compound; symmetry; functional; intrinsic resistivity at 300 K [μΩ cm]
DyRu2Si2; #139; r2SCAN; 15.0
Pt3Cd; Cmmm; PBEsol; 7.0